{"compound": "Ho-Rh-Ga compound Ho2Rh3Ga", "space_group": "P-3m1", "method": "DFT (r2SCAN)", "mean energy of a set of vacancies [eV]": 0.55}
{"compound": "Pd4Au5", "space_group": "I4/mmm", "method": "DFT (r2SCAN)", "mean energy of a set of vacancies [eV]": 1.01}
{"compound": "LaMg2Si2 (lanthanum magnesium silicide)", "space_group": "P4/mmm", "method": "DFT (r2SCAN)", "mean energy of a set of vacancies [eV]": 1.49}
{"compound": "Ba3Ge5 (barium germanide)", "space_group": "Cmcm", "method": "DFT (r2SCAN)", "mean energy of a set of vacancies [eV]": 0.91}
{"compound": "Pd-Cu-Zn compound PdCu2Zn5", "space_group": "I4/mmm", "method": "DFT (r2SCAN)", "mean energy of a set of vacancies [eV]": 0.45}
{"compound": "NdCo9Si4 (neodymium cobalt silicide)", "space_group": "I4/mcm", "method": "DFT (r2SCAN)", "mean energy of a set of vacancies [eV]": 1.45}
{"compound": "Fe6Ga2Al", "space_group": "C2/m", "method": "DFT (r2SCAN)", "mean energy of a set of vacancies [eV]": 1.44}
{"compound": "Ti2InN MAX phase", "method": "DFT (r2SCAN)", "mean energy of a set of vacancies [eV]": 1.68}
{"compound": "LiYSi (lithium yttrium silicide)", "space_group": "P-62m", "method": "DFT (r2SCAN)", "mean energy of a set of vacancies [eV]": 2.18}